{"compound": "Nb₂Co₂GaAs", "space_group": "I-42d, #122", "method": "HSE", "energy of formation [eV per atom]": -0.44}
{"compound": "TiTeF8", "space_group": "I-42m", "method": "r2SCAN+rVV10", "energy of formation [eV per atom]": -2.72}
{"compound": "Lu₂SnS₄", "space_group": "P4₁2₁2, #92", "method": "r²SCAN", "energy of formation [eV per atom]": -1.73}
{"compound": "TaWC₂", "space_group": "Imm2, #44", "method": "r²SCAN", "energy of formation [eV per atom]": -0.21}
{"compound": "3R beta-CuCNS", "method": "MS2", "energy of formation [eV per atom]": 0.27}
{"compound": "La₂Al₂Ge₃", "space_group": "C2/m, #12", "method": "r²SCAN", "energy of formation [eV per atom]": -0.69}
{"compound": "Cs2KTlPb2(CO3)2AtF3", "space_group": "P-6m2", "method": "r²SCAN", "energy of formation [eV per atom]": -1.86}
{"compound": "Tl₃Cu₂PdBr₈", "space_group": "P-3m1, #164", "method": "r2SCAN+rVV10", "energy of formation [eV per atom]": -0.59}
{"compound": "Ti₂AgZn", "space_group": "P4/mmm, #123", "method": "r²SCAN", "energy of formation [eV per atom]": -0.10}
{"compound": "MgAgPtZn", "space_group": "F-43m", "method": "HSE", "remark": "doubtful: it includes the strain energy of another functional's geometry", "energy of formation [eV per atom]": -0.51}
{"compound": "CaMg₆Si₂", "space_group": "P4/mmm, #123", "method": "r²SCAN", "energy of formation [eV per atom]": -0.17}
{"compound": "CsLaHgS₃", "space_group": "Cmcm, #63", "method": "r2SCAN+rVV10", "energy of formation [eV per atom]": -1.56}